Calculated properties

Crystal & Space group & System & Functional & Remark & Peak relaxation-time-normalized power factor at 300 K [×10¹⁰ W/(m K² s)] & Peak relaxation-time-normalized power factor at 600 K [×10¹⁰ W/(m K² s)] & Peak relaxation-time-normalized power factor at 900 K [×10¹⁰ W/(m K² s)] \\
\hline
AgGeBO$_4$ & I$\bar{4}$, #82 & p-type transport & HSE06 with spin–orbit coupling & - & 26 & 34 & 31 \\
Sc2(CN2)3 & R-3c & electrons & r2SCAN with spin–orbit coupling & - & 30 & 35 & 39 \\
CdInSbTe & R3m, #160 & free carriers (electrons) & r2SCAN with spin–orbit coupling & The undoped crystal's own electrons and holes change the coefficient by 10 μV/K or more up to 10¹⁸ per cm³ at 900 K, and the second set's often at heavier doping and lower temperature too. Those values hang on the gap, and on giving electrons and holes the same relaxation time. r2SCAN usually makes a gap too narrow. HSE06 gives these bands a gap of 0.55 eV & 0.71 & 2.8 & 9.4 \\
beta-cryolite (trisodium hexafluoroaluminate) & Immm, #71 & free carriers (electrons) & HSE06 with spin–orbit coupling & - & 3.2 & 9.0 & 16 \\